Calculated properties

[MS-B86bl] PtNi4 (space group I4/m, no. 87): unit cell volume (Z = 2) = 115.2 Å³
[MACE-MPA-0 (machine-learned potential)] ScTiNi2 (space group P4/mmm, no. 123): volume of the unit cell (4 atoms) = 59.56 Å³, volume per atom = 14.89 Å³
[r²SCAN] Zr3Ta5N8 (space group Amm2, no. 38): volume of the unit cell = 354.4 Å³, number of atoms in the cell = 32
[rMS-RPBEl] K3NbO2S2 (space group Fmm2, no. 42): unit cell volume (Z = 4) = 970.9 Å³